Computed values

crystal  symmetry  system  theory  result
tetragonal GaBAs$_{2}$  No. 115  ε$_{biax}$ = +1.2% in the (001) plane  r2SCAN  V/N 18.3 Å³/atom
triclinic Ag$_{3}$K$_{5}$F$_{12}$  No. 2  -  r2SCAN  V/N 16.7 Å³/atom
orthorhombic RuLuSi  No. 62  -  r2SCAN  width of the spectral range with hyperbolic behavior 0.00 eV; C*$_{ab}$ 2; color coordinate L* 74; a* -1; CIE 1976 colour parameter b* 2; smallest principal value of ħω_p 2.17 eV
cubic Pb$_{3}$BaF$_{8}$  No. 221  -  PBEsol  hole effective mass (harmonic mean over directions) 3.582 mₑ; shear modulus (VRH average) 24.43 GPa; E$_{Hill}$ 65.98 GPa; maximum phonon frequency at Γ (simulation cell) 328.6 cm⁻¹; energy of mixing ΔE$_{mix}$ (reference states: PbF$_{2}$ and BaF$_{2}$, both in space group Fm$\bar{3}$m) 3.835 meV atom⁻¹; ν$_{VRH}$ 0.350